According to r²SCAN, La₂O₅Se₂Ti₂ in C2/m, no. 12 has a shear modulus G of 37.8 GPa, a Young's modulus of elasticity of 97.6 GPa, a Poisson ratio (ν) of 0.29, a mass per unit volume of 5.36 g/cm^3, an inverse volume compressibility of 76.9 GPa and a universal elastic anisotropy index of 2.7. According to r²SCAN+U, Cr₃Mn₃O₈ in C2/m, no. 12 has a shear modulus G of 60.0 GPa, a Young's modulus of elasticity of 162 GPa, a Poisson ratio (ν) of 0.35, a mass per unit volume of 4.90 g/cm^3, an inverse volume compressibility of 181 GPa and a universal elastic anisotropy index of 0.57. According to r²SCAN, Ag₂La₃Pd in Cmmm, no. 65 has a shear modulus G of 14.7 GPa, a Young's modulus of elasticity of 40.8 GPa, a Poisson ratio (ν) of 0.39, a mass per unit volume of 7.70 g/cm^3, an inverse volume compressibility of 60.4 GPa and a universal elastic anisotropy index of 0.11. At the r²SCAN level, Co₄PdSc₅ in P4/mmm, no. 123 shows a shear modulus G of 61.4 GPa, a Young's modulus of elasticity of 154 GPa, a Poisson ratio (ν) of 0.25, a mass per unit volume of 5.88 g/cm^3, an inverse volume compressibility of 103 GPa and a universal elastic anisotropy index of 0.01. At the r²SCAN level, spinel Al₂CdSe₄ shows a shear modulus G of 28.8 GPa, a Young's modulus of elasticity of 76.1 GPa, a Poisson ratio (ν) of 0.32, a mass per unit volume of 4.99 g/cm^3, an inverse volume compressibility of 71.3 GPa and a universal elastic anisotropy index of 2.0. In the lab, it shows a density of 5.13 g/cm³ (spinel, high-pressure phase, made at 4.5 GPa and 400 C, X-ray density). In the lab, Al2CdSe4 (tetragonal, chalcopyrite type, I-4) shows a bulk modulus of 52.1 GPa (Birch-Murnaghan fit). According to r²SCAN, AlOF in Pnma has a shear modulus G of 64.5 GPa, a Young's modulus of elasticity of 160 GPa, a Poisson ratio (ν) of 0.24, a mass per unit volume of 3.33 g/cm^3, an inverse volume compressibility of 103 GPa and a universal elastic anisotropy index of 0.70. According to r²SCAN, Pd5Si in Cm has a shear modulus G of 41.6 GPa, a Young's modulus of elasticity of 115 GPa, a Poisson ratio (ν) of 0.38, a mass per unit volume of 10.6 g/cm^3, an inverse volume compressibility of 158 GPa and a universal elastic anisotropy index of 1.8. Experiment gives Pd5Si (monoclinic, P21) a density of 10.76 g/cm³ (calculated from X-ray cell). At the r²SCAN+rVV10 level, As₂Mg₂Sn in P3̄m1, no. 164 shows a shear modulus G of 36 GPa and a Young's modulus of elasticity of 89 GPa. At the r²SCAN level, Al₃Au₄CuLa₂ in P4̄m2, no. 115 shows a shear modulus G of 25.8 GPa, a Young's modulus of elasticity of 71.4 GPa, a Poisson ratio (ν) of 0.38, a mass per unit volume of 9.76 g/cm^3, an inverse volume compressibility of 102 GPa and a universal elastic anisotropy index of 0.98. According to r²SCAN, Hf3GaN in Cmcm has a shear modulus G of 104 GPa and a Young's modulus of elasticity of 260 GPa. At the r²SCAN level, N₂O₅Zr₄ in I4cm, no. 108 shows a shear modulus G of 115 GPa, a Young's modulus of elasticity of 296 GPa, a Poisson ratio (ν) of 0.28, a mass per unit volume of 5.97 g/cm^3, an inverse volume compressibility of 228 GPa and a universal elastic anisotropy index of 0.30. At the r²SCAN level, AlGe₃Sr₂Zn₄ in P4̄m2, no. 115 shows a shear modulus G of 36.4 GPa, a Young's modulus of elasticity of 91.9 GPa, a Poisson ratio (ν) of 0.26, a mass per unit volume of 5.63 g/cm^3 and an inverse volume compressibility of 64.6 GPa. According to r²SCAN, RbK3Cu12Se8 in R-3m has a shear modulus G of 9 GPa and a Young's modulus of elasticity of 23 GPa. According to r²SCAN+U, MgMnF5 in P-1 has a shear modulus G of 38 GPa and a Young's modulus of elasticity of 95 GPa. At the r²SCAN+U level, LiV2O5 in Pnma shows a shear modulus G of 36 GPa and a Young's modulus of elasticity of 93 GPa. At the r²SCAN level, MgO₃Se in Pnma, no. 62 shows a shear modulus G of 44.0 GPa, a Young's modulus of elasticity of 112 GPa, a Poisson ratio (ν) of 0.27, a mass per unit volume of 3.64 g/cm^3, an inverse volume compressibility of 75.3 GPa and a universal elastic anisotropy index of 1.5.